According to MACE-MPA-0+D3(BJ) (machine-learned potential), CsTlClI (P4mm) has a unit cell volume of 181.2 Å³ and a number of atoms in the cell of 4. At the AM05 level, Cu6SeTe5 (Cm) shows a unit cell volume of 561.9 Å³ and a number of atoms in the cell of 24. According to SevenNet-0 (machine-learned potential), Cs3CoF6 (Fm-3m) (remark: not the ground state) has a unit cell volume of 842.9 Å³, a number of formula units Z of 4 and a volume per atom of 21.07 Å³. According to r2SCAN meta-GGA, half-Heusler FeTiTe has a unit cell volume (Z = 4) of 199.6 Å³. At the r2SCAN+rVV10 level, CsHg4BrCl4 (C2/m) shows a unit cell volume (40 atoms) of 1170 Å³ and a volume per atom of 29.26 Å³. According to DFT (PBEsol), Y2MnZnC (P4/mmm) has a unit cell volume (Z = 1) of 88.74 Å³. According to r2SCAN meta-GGA, Sc2NbO5 (P21/c) has a unit cell volume (Z = 8) of 771.8 Å³ and a volume per atom of 12.06 Å³. According to BEEF-vdW, In2Au4BiSb (Pmm2) has a unit cell volume (8 atoms) of 204.1 Å³. At the EAM (force field) level, Fe5Pt3Ni4 (Pm) shows a unit cell volume of 140.1 Å³ and a number of formula units Z of 1. According to BEEF-vdW, Ta2ReMn (Pmma) has a unit cell volume of 124.0 Å³ and a number of formula units Z of 2. At the rev-vdW-DF2 level, BaSn2S5 (Pccn) shows a unit cell volume of 811.8 Å³, a number of formula units Z of 4 and a volume per atom of 25.37 Å³. According to mBEEF, AuGe4 (Ccce) has a unit cell volume (Z = 4) of 367.7 Å³. According to r2SCAN+rVV10, layered Cs3Sb2I9 has a unit cell volume of 631.8 Å³ and a number of formula units Z of 1. At the MACE-MPA-0 (machine-learned potential) level, Sr2InSn (P21/m) shows a unit cell volume of 286.6 Å³, a number of atoms in the cell of 8 and a volume per atom of 35.82 Å³. According to r2SCAN+D4, ScSbTe3 (Pnma) has a unit cell volume (20 atoms) of 654.8 Å³. According to r2SCAN+U+rVV10, Ba2CoO3I (P4/nmm) has a unit cell volume of 282.1 Å³ and a number of formula units Z of 2. According to DFT (PBE), AuCu3-type LaPd3 has a unit cell volume of 75.72 Å³ and a number of formula units Z of 1. According to HSE06 hybrid DFT, Cu4Si (I4/m) has a unit cell volume (10 atoms) of 119.8 Å³. According to r2SCAN+D4, BaSe3 (Cmcm) has a unit cell volume (16 atoms) of 536.6 Å³ and a volume per atom of 33.54 Å³. According to r2SCAN meta-GGA, La2PdSiO6 (P2/m) has a unit cell volume (Z = 8) of 1088 Å³. According to r2SCAN+rVV10, In4Sb3P (P-43m) has a unit cell volume (8 atoms) of 257.4 Å³. According to r2SCAN meta-GGA, AuCd-type NbPt has a unit cell volume (4 atoms) of 64.89 Å³. At the r2SCAN+U level, LuCr2O7 (P1) shows a unit cell volume of 194.6 Å³ and a number of formula units Z of 1. According to DFT (PBEsol), Y2TeO6 (I-42m) has a unit cell volume (18 atoms) of 254.6 Å³. According to rev-vdW-DF2, SnGe2Te4 (R-3m) has a unit cell volume (hexagonal axes) of 611.5 Å³ and a number of atoms in the cell of 21. According to DFT (PBEsol), PtBiSe (Pmn21) has a unit cell volume (Z = 2) of 139.8 Å³. According to DFT (PBE), GeSiN2O (Cm) has a unit cell volume (Z = 4) of 261.8 Å³. According to r2SCAN meta-GGA, MgYPd (P-62m) has a unit cell volume of 194.7 Å³, a number of atoms in the cell of 9 and a volume per atom of 21.63 Å³. According to DFT (PBEsol), YAgSn (P63mc) has a unit cell volume (Z = 2) of 137.5 Å³. According to DFT (PBE), CdZn3S2Te2 (Cmm2) has a unit cell volume of 417.1 Å³ and a number of formula units Z of 2. According to r2SCAN+D3(BJ), Bi (Im-3m) has a unit cell volume of 60.61 Å³ and a number of atoms in the cell of 2. According to r2SCAN meta-GGA, HfZr2Si3O12 (Fddd) has a unit cell volume of 1568 Å³ and a number of atoms in the cell of 144.